formula; space group; case; method; remark; result
Ge₂As₂Te₅; P3̄m1; -; HSE06+SOC; -; "conductivity-to-relaxation-time ratio (undoped, a direction, 300 K) 0.0032 ×10¹⁸ per Ω m s; conductivity-to-relaxation-time ratio (undoped, a direction, 600 K) 0.46 ×10¹⁸ per Ω m s; conductivity-to-relaxation-time ratio (undoped, a direction, 900 K) 3.0 ×10¹⁸ per Ω m s; conductivity-to-relaxation-time ratio (undoped, c direction, 300 K) 0.0017 ×10¹⁸ per Ω m s; conductivity-to-relaxation-time ratio (undoped, c direction, 600 K) 0.22 ×10¹⁸ per Ω m s; conductivity-to-relaxation-time ratio (undoped, c direction, 900 K) 1.5 ×10¹⁸ per Ω m s"
Bi₂SiO₅ (100) [Cmc2₁]/ZnSe (110) [F4̄3m] heterojunction; -; -; r²SCAN+rVV10 with HSE06 band edges; -; "valence band offset of the film with respect to the substrate -1.85 eV; conduction band offset of the film with respect to the substrate -0.452 eV"
C₁₀H₁₃NOS; P1̄; -; r²SCAN+rVV10; -; "average Bader charge of C 0.15 e; average Bader charge of H 0.07 e; average Bader charge of O -1.16 e; average Bader charge of N -1.33 e; average Bader charge of S -0.02 e"
PtPd6Au; Fm-3m; -; r2SCAN; -; E_form -0.04 eV atom⁻¹
CaZr(AsO₄)₂; I4̄m2; -; r2SCAN; -; E_form -2.38 eV atom⁻¹
CsRuO2; Cmcm; -; r2SCAN; -; mean atomic volume 24.6 Å^3/atom
MgMn₄Cr₂O₁₂; C2; -; r²SCAN+U+rVV10; -; "average Bader charge of Mg 1.78 e; average Bader charge of Mn 1.97 e; average Bader charge of Cr 1.86 e; average Bader charge of O -1.12 e"
Hf₂Ir₃Pt₃; Pmmm; -; r2SCAN; -; "elastic constant C44 186 GPa; elastic constant C55 183 GPa; elastic constant C66 184 GPa"
AuAsS; Pca2₁; conduction-band electrons; HSE06+SOC; -; "peak τ-scaled power factor σS²/τ at 300 K 6.4 ×10¹⁰ W/(m K² s); peak τ-scaled power factor σS²/τ at 600 K 20 ×10¹⁰ W/(m K² s); peak τ-scaled power factor σS²/τ at 900 K 37 ×10¹⁰ W/(m K² s)"
BaNi(SeO₃)₂; C2/c; -; r²SCAN+U; -; "elastic constant C44 36.1 GPa; elastic constant C55 22.2 GPa; elastic constant C66 24.2 GPa; elastic constant C15 -19.0 GPa; elastic constant C25 -9.2 GPa; elastic constant C35 -18.0 GPa"
polar orthorhombic hafnia; Pca2₁; Al_Hf–Al_Hf center; r2SCAN; the host may rearrange around Al_Hf–Al_Hf(0); charge-state transition level (0/2-) referenced to the VBM 0.79 eV
C20H16FeN6O10; P-1; -; r²SCAN+rVV10; -; "hull distance 173 meV per atom; cohesive energy E_c 5.23 eV atom⁻¹; ρ 1.88 g/cm^3"